Calculated properties

r²SCAN predicts that CoIrAl2 (space group P4/mmm, No. 123) has a density of states at the Fermi level with spin-orbit coupling of 0.19 per eV per atom and an E_coh (SOC) of 5.33 eV/atom. r²SCAN gives HfCuGe (space group P6_3/mmc, No. 194) a density of states at the Fermi level with spin-orbit coupling of 0.32 per eV per atom.